Simulation summary

- Hg3AsO4 (space group P21/c): r²SCAN 2p orbital population per O atom (occupied states) 5.1, occupied O 2p band center relative to the valence band maximum -3.29 eV
- Y3NiGa10 (space group Pmmm, #47): r²SCAN bare Drude plasma energy 3.77 eV, smallest principal value of unscreened ħω_p 2.36 eV, lowest plasmon frequency 14.49 eV, solar-weighted absorptance of an optically thick sample 42 %, visible light transmittance of a 10 nm film 18 %, hyperbolic bandwidth 0.00 eV
- SrAl4O7 (space group Pmn21, #31): r2SCAN+SOC valence-band spin splitting 0.00 meV, spin splitting Δ_CB 0.00 meV
- Pt2CoGa (space group I4/mmm, #139): r²SCAN reflectivity for light of wavelength 450 nm 53 %, reflectivity for light of wavelength 550 nm 55 %, reflectivity for light of wavelength 633 nm 53 %, reflectivity for light of wavelength 650 nm 54 %
- BaGeTeO6 (space group P-31c, #163): r²SCAN mean atomic volume 14.7 Å^3/atom
- CaRhNiSi2 (space group I-4m2, #119), +2.4% strain applied along the [110] axis: SevenNet-l3i5 (machine-learned potential) mean atomic volume 16.4 Å^3/atom
- Y2IrAl8 (space group P4/mmm): r²SCAN formation enthalpy -0.60 eV atom⁻¹
- La5BiSb4 (space group R-3m): r2SCAN+rVV10 solar-weighted absorptance of an optically thick sample 61 %, visible light transmittance of a 10 nm film 38 %, hyperbolic bandwidth 0.00 eV, average interband contribution to Im(ε) in the 800–2500 nm range 11
- orthorhombic As2O5: r²SCAN electron effective mass along a 0.38 m₀, m_e* along c 0.43 m₀, effective mass of electrons along the crystallographic b axis 0.45 m₀
- amorphous As36Ga28Se36: r2SCAN+rVV10 (remark: a learned potential made the glass) ρ 4.87 g/cm^3
- BaAgAuGeSe4 (space group C2, #5), absolute temperature 300 K: r2SCAN+rVV10 median speed of heat-carrying phonons along the highest-κ direction 1.0 km s⁻¹, median relaxation time of heat-carrying phonons along the highest-κ direction 6.1 ps
- KNdW2O8 (space group C2/m, #12), (11-1) slab, O termination above O: r²SCAN γ_surf 0.64 J/m^2
- Mg2Ir5SnB2 (space group P4/mbm): r²SCAN DOS at E_F with SOC 0.13 per eV per atom
- FrKMnBr4 (space group P21/m): HSE calculated E_gap 4.59 eV
- GaSe, bismuth substitutional on selenium (BiSe) in a sheet, 1 of 18 replaced: LDA (remark: doubtful) work function 5.48 eV
- hexagonal K3Bi (space group P63/mmc): r2SCAN+rVV10 B_0 12 GPa
- MnF2 (space group Pbcn, #60): r2SCAN+SOC magneto-crystalline anisotropy energy density K_MCA 0.17 MJ/m³, magnetic anisotropy energy (MAE) 0.040 meV per magnetic atom
- C10H10CrO5S (space group P-1, #2): r2SCAN+rVV10 E_hull 342 meV per atom, cohesive energy 4.85 eV atom⁻¹, mass density 1.62 g/cm^3
- AgInTe2(110)/CdTe(110) stack: r2SCAN+rVV10 (remark: not checked against measurements) valence band offset (AgInTe2 relative to CdTe) 0.33 eV, conduction band offset (AgInTe2 relative to CdTe) -0.21 eV
- BaSr2Sb2 (space group P-3m1, #164), hole transport: HSE06+SOC 900 K Seebeck coefficient when doped to 1e+18 carriers per cubic centimeter 690 uV/K, 900 K Seebeck coefficient when doped to 1e+19 carriers per cubic centimeter 493 uV/K, 900 K Seebeck coefficient when doped to 1e+20 carriers per cubic centimeter 300 uV/K, 900 K Seebeck coefficient when doped to 1e+21 carriers per cubic centimeter 135 uV/K
- Cu2Al2Se3S (space group C2, #5), silicon substitutional on aluminum (SiAl), growth conditions giving the lowest defect formation energy: r2SCAN with HSE06 band edges (remark: further charges may be stable) formation energy (E_F = E_g/2) 0.92 eV
- HfNi2Si3 (space group I4/mmm, #139): r²SCAN 5d orbital population per Hf atom (occupied states) 3.2, Hf 5d-band center vs. E_F (occupied states) -3.04 eV, 3d orbital population per Ni atom (occupied states) 8.9, Ni 3d-band center vs. E_F (occupied states) -3.00 eV, 3p orbital population per Si atom (occupied states) 3.0, Si 3p-band center vs. E_F (occupied states) -4.47 eV
- HgIn(11-20) grown on BaAl2O4(0001): r2SCAN+rVV10 shortest film–substrate distance 2.15 Å, dipole-induced potential shift at the interface 2.27 eV
- Pt3Sn2 (space group Cmcm, #63): r²SCAN mean net atomic charge of Pt from Bader analysis -0.68 e, mean net atomic charge of Sn from Bader analysis 1.02 e
- RbBa2NpS5 (space group Immm, #71): r2SCAN+rVV10 4p orbital population per Rb atom (occupied states) 6.0, occupied Rb 4p band center relative to the valence band maximum -10.81 eV, 5p orbital population per Ba atom (occupied states) 6.0, occupied Ba 5p band center relative to the valence band maximum -12.57 eV, 6d orbital population per Np atom (occupied states) 2.7, 5f orbital population per Np atom (occupied states) 3.9
- Pt5Ge2 (space group C2/c, #15): r²SCAN formation enthalpy -0.37 eV atom⁻¹
- ilmenite MgSnO3, oxygen vacancy defect (VO): r2SCAN with HSE06 band edges (remark: further charges may be stable) PL band width W(300 K) for hole capture by the +1 state 0.63 eV
- Mg3Nb6O11 (space group P-3m1, #164): r2SCAN+SOC (remark: The undoped crystal's own electrons and holes change the coefficient by 10 μV/K or more up to 10¹⁹ per cm³ at 600 K and up to 10²⁰ at 900 K, and the second set's often at heavier doping and lower temperature too. Those values, of which some even have their sign reversed, hang on the gap, and on giving electrons and holes the same relaxation time. r2SCAN usually makes a gap too narrow. HSE06 gives these bands a gap of 1.20 eV) undoped Seebeck coefficient at room temperature -212 uV/K, undoped Seebeck coefficient at 600 K -98 uV/K, undoped Seebeck coefficient at 900 K -48 uV/K
- CeSmN2 (space group R-3m, #166): r²SCAN lightness in the CIE L*a*b* color space 58, redness (a*) 9, CIELAB b* 4, C*_ab 10
- Hf2AlSi2 (space group Immm): HSE03 average DOS within approximately ±0.2 eV of the Fermi level 0.350 states/eV per atom, G_VRH 87.43 GPa, E_Hill 218.5 GPa, Hill-averaged Poisson ratio 0.249, longitudinal acoustic velocity (polycrystalline average) 5.471 km s⁻¹, polycrystalline transverse sound velocity 3.161 km s⁻¹
- amorphous Al0.25Hf0.125O0.625, tantalum substitutional on hafnium (TaHf), site-averaged: r²SCAN (remark: the same calculation in HSE06 failed its lab check; a learned potential made the glass) (1+/0) defect level above the top of the valence band 3.51 eV, (0/1−) defect level above the top of the valence band 4.03 eV
- Ti2PTe2 (space group R-3m): optB86b-vdW mass density 5.85 g/cm^3, decomposition energy ΔE_d (compound minus competing phases) -20 meV per atom, total DOS at the Fermi energy 0.47 per eV per atom